Simulation summary

At the r²SCAN level, La5Pb3P (P6_3/mcm) shows a density of states at the Fermi energy of 0.16 per eV per atom. According to PBEsol+DMFT, BaCuSO (Pmmm) (+0.75% strain applied along the [001] axis) has a maximum dynamically screened moment of a d shell in the paramagnetic state of 0.007 μ_B, a largest unscreened (instantaneous) d-shell local moment of 0.362 μ_B and a m*/m_band of 1.001.